Formula  System  Method  Remark  Seebeck coefficient at 600 K and a carrier concentration of 1e+18 cm⁻³ [uV/K]  Seebeck coefficient at 600 K and a carrier concentration of 1e+19 cm⁻³ [uV/K]  Seebeck coefficient at 600 K and a carrier concentration of 1e+20 cm⁻³ [uV/K]  Seebeck coefficient at 600 K and a carrier concentration of 1e+21 cm⁻³ [uV/K]
CsCl-type BaTe  conduction electrons  r2SCAN with spin–orbit coupling  The undoped crystal's own electrons and holes change the coefficient by 10 μV/K or more up to 10¹⁸ per cm³ at 900 K, and the second set's often at heavier doping and lower temperature too. Those values hang on the gap, and on giving electrons and holes the same relaxation time. r2SCAN usually makes a gap too narrow. HSE06 gives these bands a gap of 1.42 eV  -547  -350  -168  -68